Simulation summary

At the r2SCAN with spin–orbit coupling level, conduction electrons in ordered Ba0.5Ca0.5As [P-62m] (remark: The undoped crystal's own electrons and holes change the coefficient by 10 μV/K or more up to 10¹⁸ per cm³ at 300 K, up to 10¹⁹ at 600 K and up to 10²⁰ at 900 K, and the second set's often at heavier doping and lower temperature too. Those values hang on the gap, and on giving electrons and holes the same relaxation time. r2SCAN usually makes a gap too narrow. HSE06 gives these bands a gap of 0.46 eV) shows a maximum PF/τ at 300 K of 27 ×10¹⁰ W/(m K² s), a maximum PF/τ at 600 K of 45 ×10¹⁰ W/(m K² s) and a maximum PF/τ at 900 K of 54 ×10¹⁰ W/(m K² s). At the HSE06 with spin–orbit coupling level, holes in Y2S3 [Pnma] shows a maximum S²σ/τ at 300 K for abs(S) ≥ 100 μV/K of 5.4 ×10¹⁰ W/(m K² s). According to HSE06 with spin–orbit coupling, conduction electrons in ZnSb2 [P21/c] has a maximum PF/τ at 300 K of 12 ×10¹⁰ W/(m K² s), a maximum PF/τ at 600 K of 30 ×10¹⁰ W/(m K² s) and a maximum PF/τ at 900 K of 43 ×10¹⁰ W/(m K² s). According to r2SCAN with spin–orbit coupling, free holes in ScAlO3 perovskite has a maximum PF/τ at 300 K of 7.0 ×10¹⁰ W/(m K² s), a maximum PF/τ at 600 K of 21 ×10¹⁰ W/(m K² s) and a maximum PF/τ at 900 K of 32 ×10¹⁰ W/(m K² s). At the HSE06 with spin–orbit coupling level, free holes in Zr2RuPtSb2 [I-42d] shows a maximum S²σ/τ at 300 K for abs(S) ≥ 100 μV/K of 13 ×10¹⁰ W/(m K² s). At the HSE06 with spin–orbit coupling level, conduction electrons in Sr2Ti3O8 [C2/m] shows a maximum PF/τ at 300 K of 18 ×10¹⁰ W/(m K² s), a maximum PF/τ at 600 K of 32 ×10¹⁰ W/(m K² s) and a maximum PF/τ at 900 K of 39 ×10¹⁰ W/(m K² s). According to HSE06 with spin–orbit coupling, holes in K3Na2LiTeO6 [Cc] (remark: The holes are so heavy that they may hop rather than move in bands, which the calculation assumes) has a maximum PF/τ at 300 K of 6.4 ×10¹⁰ W/(m K² s), a maximum PF/τ at 600 K of 7.1 ×10¹⁰ W/(m K² s) and a maximum PF/τ at 900 K of 6.6 ×10¹⁰ W/(m K² s). According to HSE06 with spin–orbit coupling, free holes in MgZr4O9 [C2/m] (remark: The holes are so heavy that they may hop rather than move in bands, which the calculation assumes) has a maximum PF/τ at 300 K of 1.6 ×10¹⁰ W/(m K² s) and a maximum PF/τ at 600 K of 2.0 ×10¹⁰ W/(m K² s). At the r2SCAN with spin–orbit coupling level, free holes in rhombohedral Li3In2(PO4)3 (remark: The holes are so heavy that they may hop rather than move in bands, which the calculation assumes) shows a maximum PF/τ at 300 K of 5.3 ×10¹⁰ W/(m K² s), a maximum PF/τ at 600 K of 5.8 ×10¹⁰ W/(m K² s) and a maximum PF/τ at 900 K of 6.2 ×10¹⁰ W/(m K² s). At the HSE06 with spin–orbit coupling level, conduction electrons in AlPO4 [P21] shows a maximum PF/τ at 600 K of 8.7 ×10¹⁰ W/(m K² s) and a maximum PF/τ at 900 K of 16 ×10¹⁰ W/(m K² s). At the HSE06 with spin–orbit coupling level, electrons in NaCuSe [P4/nmm] shows a maximum PF/τ at 300 K of 1.5 ×10¹⁰ W/(m K² s), a maximum PF/τ at 600 K of 4.2 ×10¹⁰ W/(m K² s) and a maximum PF/τ at 900 K of 7.6 ×10¹⁰ W/(m K² s). At the r2SCAN with spin–orbit coupling level, free holes in YP5 [P21/m] (remark: The undoped crystal's own electrons and holes change the coefficient by 10 μV/K or more up to 10¹⁹ per cm³ at 600 K and up to 10²⁰ at 900 K, and the second set's often at heavier doping and lower temperature too. Those values, of which some even have their sign reversed, hang on the gap, and on giving electrons and holes the same relaxation time. r2SCAN usually makes a gap too narrow. HSE06 gives these bands a gap of 0.70 eV) shows a maximum PF/τ at 300 K of 5.2 ×10¹⁰ W/(m K² s) and a maximum PF/τ at 900 K of 26 ×10¹⁰ W/(m K² s). According to HSE06 with spin–orbit coupling, free holes in BaPt(PO4)2 [C2/m] has a maximum PF/τ at 300 K of 8.0 ×10¹⁰ W/(m K² s), a maximum PF/τ at 600 K of 15 ×10¹⁰ W/(m K² s) and a maximum PF/τ at 900 K of 17 ×10¹⁰ W/(m K² s). According to HSE06 with spin–orbit coupling, free holes in BaIrP [P213] has a maximum PF/τ at 300 K of 0.35 ×10¹⁰ W/(m K² s), a maximum PF/τ at 600 K of 1.3 ×10¹⁰ W/(m K² s) and a maximum PF/τ at 900 K of 2.3 ×10¹⁰ W/(m K² s). At the r2SCAN with spin–orbit coupling level, free holes in Ba2PbUO6 [Fm-3m] (remark: The undoped crystal's own electrons and holes change the coefficient by 10 μV/K or more up to 10¹⁸ per cm³ at 900 K, and the second set's often at heavier doping and lower temperature too. Those values hang on the gap, and on giving electrons and holes the same relaxation time. r2SCAN usually makes a gap too narrow. HSE06 gives these bands a gap of 2.46 eV) shows a maximum PF/τ at 300 K of 22 ×10¹⁰ W/(m K² s), a maximum PF/τ at 600 K of 35 ×10¹⁰ W/(m K² s) and a maximum PF/τ at 900 K of 39 ×10¹⁰ W/(m K² s). According to HSE06 with spin–orbit coupling, electrons in CaCl2·6H2O [P321] has a maximum PF/τ at 300 K of 2.8 ×10¹⁰ W/(m K² s), a maximum PF/τ at 600 K of 7.8 ×10¹⁰ W/(m K² s) and a maximum PF/τ at 900 K of 14 ×10¹⁰ W/(m K² s). At the HSE06 with spin–orbit coupling level, free holes in AgNO3 [R3c] shows a maximum PF/τ at 300 K of 22 ×10¹⁰ W/(m K² s), a maximum PF/τ at 600 K of 30 ×10¹⁰ W/(m K² s) and a maximum PF/τ at 900 K of 29 ×10¹⁰ W/(m K² s). According to r2SCAN with spin–orbit coupling, conduction electrons in YBO2Se [Cmc21] has a maximum PF/τ at 300 K of 11 ×10¹⁰ W/(m K² s), a maximum PF/τ at 600 K of 31 ×10¹⁰ W/(m K² s) and a maximum PF/τ at 900 K of 51 ×10¹⁰ W/(m K² s). According to r2SCAN with spin–orbit coupling, conduction electrons in SnP3O9 [P312] has a maximum PF/τ at 300 K of 3.8 ×10¹⁰ W/(m K² s), a maximum PF/τ at 600 K of 6.7 ×10¹⁰ W/(m K² s) and a maximum PF/τ at 900 K of 7.1 ×10¹⁰ W/(m K² s). At the r2SCAN with spin–orbit coupling level, conduction electrons in BaAg2SnSeS3 [P1] (remark: The undoped crystal's own electrons and holes change the coefficient by 10 μV/K or more up to 10¹⁸ per cm³ at 900 K, and the second set's often at heavier doping and lower temperature too. Those values hang on the gap, and on giving electrons and holes the same relaxation time. r2SCAN usually makes a gap too narrow. HSE06 gives these bands a gap of 1.21 eV) shows a maximum PF/τ at 300 K of 2.3 ×10¹⁰ W/(m K² s), a maximum PF/τ at 600 K of 7.1 ×10¹⁰ W/(m K² s) and a maximum PF/τ at 900 K of 11 ×10¹⁰ W/(m K² s). According to HSE06 with spin–orbit coupling, holes in Ba2LaSbO6 [C2/m] (remark: The holes are so heavy that they may hop rather than move in bands, which the calculation assumes) has a maximum PF/τ at 300 K of 24 ×10¹⁰ W/(m K² s), a maximum PF/τ at 600 K of 28 ×10¹⁰ W/(m K² s) and a maximum PF/τ at 900 K of 32 ×10¹⁰ W/(m K² s). According to HSE06 with spin–orbit coupling, conduction electrons in Ba2Cu2HfS5 [C2/m] has a maximum PF/τ at 300 K of 4.9 ×10¹⁰ W/(m K² s), a maximum PF/τ at 600 K of 15 ×10¹⁰ W/(m K² s) and a maximum PF/τ at 900 K of 24 ×10¹⁰ W/(m K² s). At the HSE06 with spin–orbit coupling level, conduction electrons in BaMg2P2 [P-3m1] shows a maximum PF/τ at 300 K of 14 ×10¹⁰ W/(m K² s), a maximum PF/τ at 600 K of 38 ×10¹⁰ W/(m K² s) and a maximum PF/τ at 900 K of 65 ×10¹⁰ W/(m K² s). At the r2SCAN with spin–orbit coupling level, free holes in ordered Cd0.5Zn0.5S [P-4m2] shows a maximum S²σ/τ at 300 K for abs(S) ≥ 100 μV/K of 11 ×10¹⁰ W/(m K² s). According to HSE06 with spin–orbit coupling, conduction electrons in HfZr2Pt4Sb4 [I-42m] has a maximum PF/τ at 300 K of 8.7 ×10¹⁰ W/(m K² s), a maximum PF/τ at 600 K of 29 ×10¹⁰ W/(m K² s) and a maximum PF/τ at 900 K of 51 ×10¹⁰ W/(m K² s). At the HSE06 with spin–orbit coupling level, electrons in SrTiO3 [R-3c] shows a maximum PF/τ at 300 K of 24 ×10¹⁰ W/(m K² s), a maximum PF/τ at 600 K of 67 ×10¹⁰ W/(m K² s) and a maximum PF/τ at 900 K of 110 ×10¹⁰ W/(m K² s). According to r2SCAN with spin–orbit coupling, conduction electrons in MgInGaTe4 [I-4] has a maximum S²σ/τ at 300 K for abs(S) ≥ 100 μV/K of 11 ×10¹⁰ W/(m K² s). According to r2SCAN with spin–orbit coupling, conduction electrons in ordered Hg0.5Cd0.5Te [Cm] (remark: The undoped crystal's own electrons and holes change the coefficient by 10 μV/K or more up to 10¹⁸ per cm³ at 600 K and up to 10¹⁸ at 900 K, and the second set's often at heavier doping and lower temperature too. Those values hang on the gap, and on giving electrons and holes the same relaxation time. r2SCAN usually makes a gap too narrow. HSE06 gives these bands a gap of 0.46 eV) has a maximum PF/τ at 300 K of 0.48 ×10¹⁰ W/(m K² s), a maximum PF/τ at 600 K of 1.8 ×10¹⁰ W/(m K² s) and a maximum PF/τ at 900 K of 3.8 ×10¹⁰ W/(m K² s). At the r2SCAN with spin–orbit coupling level, electrons in CsCl-type IrGa [Pm-3m] (remark: The undoped crystal's own electrons and holes change the coefficient by 10 μV/K or more up to 10²¹ per cm³ at 300 K, up to 10²¹ at 600 K and up to 10²¹ at 900 K, and the second set's often at heavier doping and lower temperature too. Those values hang on the overlap, and on giving electrons and holes the same relaxation time) shows a maximum PF/τ at 300 K of 0.18 ×10¹⁰ W/(m K² s), a maximum PF/τ at 600 K of 1.5 ×10¹⁰ W/(m K² s) and a maximum PF/τ at 900 K of 5.0 ×10¹⁰ W/(m K² s). At the r2SCAN with spin–orbit coupling level, conduction electrons in YInSeS [P-6m2] (remark: The undoped crystal's own electrons and holes change the coefficient by 10 μV/K or more up to 10¹⁸ per cm³ at 900 K, and the second set's often at heavier doping and lower temperature too. Those values hang on the gap, and on giving electrons and holes the same relaxation time. r2SCAN usually makes a gap too narrow. HSE06 gives these bands a gap of 1.16 eV) shows a maximum PF/τ at 300 K of 11 ×10¹⁰ W/(m K² s), a maximum PF/τ at 600 K of 28 ×10¹⁰ W/(m K² s) and a maximum PF/τ at 900 K of 49 ×10¹⁰ W/(m K² s). According to HSE06 with spin–orbit coupling, free holes in rhombohedral AgSbTe2 has a maximum PF/τ at 300 K of 29 ×10¹⁰ W/(m K² s), a maximum PF/τ at 600 K of 70 ×10¹⁰ W/(m K² s) and a maximum PF/τ at 900 K of 92 ×10¹⁰ W/(m K² s). At the HSE06 with spin–orbit coupling level, free holes in BaZnSn2F8 [P-1] shows a maximum PF/τ at 300 K of 12 ×10¹⁰ W/(m K² s), a maximum PF/τ at 600 K of 22 ×10¹⁰ W/(m K² s) and a maximum PF/τ at 900 K of 29 ×10¹⁰ W/(m K² s).